First-principles data

Formula & Symmetry & System & Method & Remark & Result \\
\hline
DyCoC2 & No. 38 & - & r²SCAN & - & atomic volume 11.8 Å³ per atom \\
Ba3TeO6 & No. 148 & at a temperature of 300 K & r²SCAN & - & phonon frequency below which 50% of the heat is carried 36 cm⁻¹; phonon frequency below which 90% of the heat is carried 94 cm⁻¹ \\
FeCo6Ga & No. 187 & - & r²SCAN & - & main component V_zz of the EFG tensor at Fe 0.09 ×10²¹ V/m²; asymmetry parameter of the electric field gradient at Fe 0.00; main component V_zz of the EFG tensor at Ga -0.13 ×10²¹ V/m²; asymmetry parameter of the electric field gradient at Ga 0.00; size of the Ga NMR quadrupolar coupling C_Q 0.540 MHz; highest Ga NQR frequency 0.270 MHz \\
C6H8O4 & No. 1 & under an applied pressure of 4 GPa & evGW0@PBEsol & - & theoretical E_g 6.33 eV \\
Pb2SBr2 & No. 63 & - & r²SCAN+rVV10 shifted to the HSE06 gap & - & theoretical E_onset − E_g 0.42 eV; optical absorption edge at 10 μm⁻¹ (direct transitions only) 3.23 eV; direct-transition absorption coefficient α(589 nm) 0.00 per μm; ideal PCE at 0.5 μm absorber thickness (direct transitions only) 5.9 % \\
K2CuNbS4 & Fddd & at 300 K & r²SCAN+rVV10 & - & median free path of the heat carriers 6.6 nm; median v_g of heat-carrying phonons 2.0 km s⁻¹; median τ of heat-carrying phonons 3.0 ps \\
SrPd4O8 & No. 166 & - & r²SCAN shifted to the HSE06 gap & - & refractive index n (λ → ∞) 2.45; optical dielectric constant 6.02; refractive index at a wavelength of 589 nm 2.69; double refraction at long wavelengths 0.504; birefringence (λ = 589 nm) 0.652; optical absorption edge at 1 μm⁻¹ (direct transitions only) 1.60 eV \\
Sr2BiSb2 & No. 71 & - & r²SCAN+rVV10 & - & absorptive part of the interband relative permittivity at 3 eV 13; absorptive part of the interband relative permittivity at 5 eV 7.3 \\
CoIrAl2 & No. 123 & - & r²SCAN & - & DOS(E_F) (with SOC) 0.19 per eV per atom; binding energy per atom relative to free atoms (SOC included) 5.33 eV per atom \\
Ca2ZnPtO6 & No. 14 & - & r²SCAN & - & average Bader volume per Ca atom 11.2 Å^3; average Bader volume per Zn atom 8.3 Å^3; average Bader volume per Pt atom 11.2 Å^3; average Bader volume per O atom 12.3 Å^3 \\
Sc3SiSe & - & film, in (100) orientation,, film thickness ~15 Å, plane indexed on the ordered lattice & MS0 & - & electron work function 2.93 eV \\
ZrAsSe & Immm & - & MACE-MPA-0 (machine-learned potential) & without LO-TO splitting & highest Γ-point phonon frequency 222 cm⁻¹ \\